Simulation summary

Cs3CoH6 in Fm-3m, (110) surface, 6.2 Å film
functional: HSE06 hybrid DFT
film thickness measured between the outermost atomic centers: 4.468 angstrom
smallest interatomic separation: 1.529 angstrom